Formula	Symmetry	Theory	States at the Fermi level [per eV per atom]
NaPtO3	R-3	DFT (r2SCAN)	0.076
TiHg	P4/mmm	DFT (r2SCAN)	0.67
Pt7Ge	Fm-3m	DFT (r2SCAN)	1.12
FeB-type thorium monosilicide	-	DFT (r2SCAN)	0.55
Sr2IrPdN	P4/mmm	DFT (r2SCAN)	0.30
Sc5Zn2Sn	I4/mcm	DFT (r2SCAN)	0.46
CaMgIrGe2	I-4m2	DFT (r2SCAN)	0.57
Ba2Pd3In4Sn	P-4m2	DFT (r2SCAN)	0.59
Ti3TcRh2	P4/mmm	DFT (r2SCAN)	0.59
Mg3InGa	P21/m	DFT (r2SCAN)	0.32
RaCrS3	P63/mmc	DFT (r2SCAN)	0.99
LaMg3Pd2	P6/mmm	DFT (r2SCAN)	0.62
Ba3RhAu2	Pnma	DFT (r2SCAN)	0.55
MgRh2Sn	Fm-3m	DFT (r2SCAN)	0.40
MgAlF6	Fm-3m	DFT (r2SCAN)	0.62
LaRhPt2Ga4	R-3m	DFT (r2SCAN)	0.32
Ti4Pd2N	Fd-3m	DFT (r2SCAN)	0.89
YScAg2	Fm-3m	DFT (r2SCAN)	0.67
Cu3Au8Al2	Cmmm	DFT (r2SCAN)	0.32
MnIrPtAl	I-4m2	DFT (r2SCAN)	0.20
K4TlCe3Se8	R-3m	r2SCAN+rVV10	1.01
LaRhPtAl5	Imm2	DFT (r2SCAN)	0.32
Sc12MgFe6	Im-3	DFT (r2SCAN)	0.99
Ag4Au3In	Immm	DFT (r2SCAN)	0.24